| formula | functional | unit cell volume (hexagonal axes) [Å³] | number of formula units Z |
|---|---|---|---|
| rhombohedral O4SrU | mBEEF | 247.6 | 3 |